Computed values

When Hf2Te3Se (space group Cm) is calculated with DFT-PBEsol (remark: doubtful: it includes the strain energy of another functional's geometry), the alloy formation enthalpy from the P-3m1 parent compounds HfSe2 and HfTe2 is 4.416 meV atom⁻¹.